crystal; functional; result
PtCoO₂(0001) deposited on Lu₂WO₆(001); r²SCAN+rVV10; "shortest nearest-neighbour distance across the interface 1.98 angstrom; interface dipole (ID) 0.60 eV"
Cu₃TaS₄(100) deposited on ZnAl₂Se₄(001); r²SCAN+rVV10; shortest nearest-neighbour distance across the interface 2.36 angstrom
Pb(110) deposited on AlGaN₂(100) [wurtzite (11-20)], coincidence cell 3; r²SCAN+rVV10; "shortest nearest-neighbour distance across the interface 2.42 angstrom; interface dipole (ID) -0.696 eV"
VNi₃(112) deposited on SnWO₄(110); r²SCAN+rVV10; "shortest nearest-neighbour distance across the interface 1.83 angstrom; interface dipole (ID) -0.57 eV"
Ta₅Si₃(101) deposited on trigonal SiO₂(10-10); r²SCAN+rVV10; shortest nearest-neighbour distance across the interface 1.89 angstrom
Nb₂B₃(010) deposited on NaMgAs(001); r²SCAN+rVV10; "shortest nearest-neighbour distance across the interface 2.76 angstrom; interface dipole (ID) 2.82 eV"
P63/mmc Ti2AlN(10-10) on P63mc GaN(10-10); r²SCAN+rVV10; "shortest nearest-neighbour distance across the interface 1.89 angstrom; interface dipole (ID) -0.33 eV"
CoGa(110) deposited on trigonal GeO₂(10-11); r²SCAN+rVV10; shortest nearest-neighbour distance across the interface 1.98 angstrom
R-3c LaAlO3(01-12) on R-3m NaLuS2(10-14); r²SCAN+rVV10; shortest nearest-neighbour distance across the interface 2.06 angstrom
Y₂C(0001) deposited on PbF₂(111); r²SCAN+rVV10; "shortest nearest-neighbour distance across the interface 2.21 angstrom; interface dipole (ID) 0.605 eV"
δ-NbN(100) deposited on Cu₂ZnSiTe₄(001); r²SCAN+rVV10; "shortest nearest-neighbour distance across the interface 1.96 angstrom; interface dipole (ID) -0.60 eV"
SiO₂(001) (P4₁2₁2) deposited on TeO₂(100); r²SCAN+rVV10; shortest nearest-neighbour distance across the interface 1.63 angstrom
Cu₂O(110) deposited on ZnTe(110); r²SCAN+rVV10; "shortest nearest-neighbour distance across the interface 1.98 angstrom; interface dipole (ID) -0.27 eV"
Ti₅Se₄(100) deposited on SiGe(110); r²SCAN+rVV10; "shortest nearest-neighbour distance across the interface 2.39 angstrom; interface dipole (ID) -1.49 eV"
MgGeP₂(001) deposited on rhombohedral BaTiO₃(11-20); r²SCAN+rVV10; shortest nearest-neighbour distance across the interface 1.80 angstrom
Ir(111) deposited on BaGeF₆(11-20); r²SCAN+rVV10; "shortest nearest-neighbour distance across the interface 2.46 angstrom; interface dipole (ID) 0.65 eV"
Au(111) deposited on ZrS₃(001); r²SCAN+rVV10; "shortest nearest-neighbour distance across the interface 2.77 angstrom; interface dipole (ID) 0.381 eV"
Os(10-10) deposited on SnTe(100); r²SCAN+rVV10; "shortest nearest-neighbour distance across the interface 2.61 angstrom; interface dipole (ID) 0.91 eV"
Cu₃NbS₄(110) deposited on Si(110), coincidence cell 2; r²SCAN+rVV10; shortest nearest-neighbour distance across the interface 2.22 angstrom
Pt₂Ge₃(100) deposited on PtTe₂(0001); r²SCAN+rVV10; shortest nearest-neighbour distance across the interface 2.70 angstrom
I41md NbAs(001) on I4/m Ti4O5(001); r²SCAN+rVV10; "shortest nearest-neighbour distance across the interface 2.28 angstrom; contact potential difference Φ(NbAs) − Φ(Ti₄O₅) 2.32 eV"
Cu₆Sn₅(100) deposited on AlF₃(10-14); r²SCAN+rVV10; "shortest nearest-neighbour distance across the interface 2.31 angstrom; interface dipole (ID) -1.37 eV"
P-62m TaN(11-20) on I41/amd HfSiO4(110); r²SCAN+rVV10; shortest nearest-neighbour distance across the interface 1.73 angstrom
Ru(0001) deposited on YAlO₃(001), coincidence cell 2; r²SCAN+rVV10; "shortest nearest-neighbour distance across the interface 2.05 angstrom; interface dipole (ID) 1.23 eV"